Calculated properties

When Ti incorporated on the Si sublattice in orthorhombic SiS$_{2}$ (in the growth limit that most favours this defect) is calculated with r2SCAN+rVV10 with HSE06 band edges, the formation energy with Fermi level in mid gap is 0.89 eV.
When the copper nickel oxide Cu$_{2}$NiO$_{3}$ in Pmmn, no. 59 is calculated with r2SCAN+U, the density is 6.59 g/cm³ and the energy above competing phases is 47 meV/atom.